Calculated properties

cubic Sc6Mg2C (Fm-3m) by mBEEF -> cell volume V (Z = 4) 794.4 Å³
trigonal Ga2MnV3C2 (P3m1) by PBEsol -> unit-cell volume (8 atoms) 91.91 Å³